r2SCAN+rVV10 gives Sc2IrNi2Pt in C2/c a cell volume V (Z = 4) of 359.7 Å³ and a volume per atom of 14.99 Å³.
r2SCAN predicts that YRb2F5 in Pnma, No. 62 has a cell volume V of 569.6 Å³, a number of atoms in the cell of 32 and a volume per atom of 17.80 Å³.
SCAN+rVV10 gives Y4SnS7 in P-3m1, No. 164 a unit cell volume of 304.8 Å³, a number of atoms in the cell of 12 and a volume per atom of 25.40 Å³.
r2SCAN+SOC predicts that Ru2SrGeP in I4mm, No. 107 has a cell volume V of 184.6 Å³ and a number of atoms in the cell of 10.
r2SCAN predicts that beta-aluminum titanate in Cmcm, No. 63 has a unit cell volume of 324.8 Å³ and a number of atoms in the cell of 32.
r2SCAN+rVV10 gives BiNi3N in Cmcm, No. 63 a cell volume V of 296.4 Å³, a number of formula units Z of 4 and a volume per atom of 14.82 Å³.
PBEsol gives Rb2ZnBr4 in I4/mmm a unit cell volume of 456.9 Å³, a number of formula units Z of 2 and a volume per atom of 32.64 Å³.
SCAN predicts that K2O6IBr in R3m has a unit cell volume (hexagonal axes) of 508.9 Å³ and a number of formula units Z of 3.
r2SCAN predicts that Cs2Te2 in Pbam, No. 55 has a volume of the conventional unit cell of 367.4 Å³ and a number of formula units Z of 2.
r2SCAN gives Sr4Zr3TiO12 in P4/mmm a volume of the unit cell of 274.4 Å³ and a number of formula units Z of 1.
r2SCAN+rVV10 predicts that Bi4Te3Se3 in R3m, No. 160 has a volume of the conventional unit cell (hexagonal axes) of 959.4 Å³ and a number of atoms in the cell of 30.
MACE-MPA-0 (machine-learned potential) predicts that BiInCuZr in P4/nmm, No. 129 has a unit cell volume (Z = 2) of 172.5 Å³.
HSE06 predicts that AlTiSr2O6 in Fm-3m, No. 225 has a unit-cell volume (40 atoms) of 454.3 Å³.
PBE+U gives Bi3CuGd5 in P-62m, No. 189 a volume of the conventional unit cell of 506.7 Å³ and a number of atoms in the cell of 18.
r2SCAN+U+rVV10 predicts that Mo2Cu3O9 in P-1, No. 2 has a unit cell volume (28 atoms) of 360.1 Å³.
r2SCAN+D3(BJ) gives 1T-PtSe2 in P-3m1 (remark: doubtful: it relaxed to a cell whose proportions differ from the given one's by over 8%) a conventional cell volume of 62.91 Å³ and a number of formula units Z of 1.
HSE06 gives ZnGeSiO5 in C2/c, No. 15 a cell volume of 343.7 Å³ and a number of atoms in the cell of 32.
r2SCAN gives ZrAs8O18 in C2/c a unit-cell volume of 1493 Å³ and a number of atoms in the cell of 108.
r2SCAN predicts that AlVO4 (aluminum vanadate) in Cmcm, No. 63 has a unit cell volume of 257.8 Å³ and a number of formula units Z of 4.
PET-MAD-S 1.6 (machine-learned potential) gives Sc3AsSe2 in C2/m, No. 12 a cell volume (Z = 4) of 491.6 Å³ and a volume per atom of 20.48 Å³.
rVV10 gives B2 ScCu in Pm-3m a volume of the conventional unit cell of 34.68 Å³, a number of formula units Z of 1 and a volume per atom of 17.34 Å³.
GFN1-xTB (tight binding) predicts that WMo3Se8 in Pmm2 (remark: doubtful: it relaxed to a cell whose proportions differ from the given one's by over 8%) has a volume of the unit cell of 236.9 Å³, a number of formula units Z of 1 and a volume per atom of 19.74 Å³.
r2SCAN+U gives TiRbF4 in P4/mbm, No. 127 a unit cell volume (12 atoms) of 193.1 Å³ and a volume per atom of 16.09 Å³.
r2SCAN gives cubic perovskite CaKH3 a cell volume V (Z = 1) of 88.35 Å³.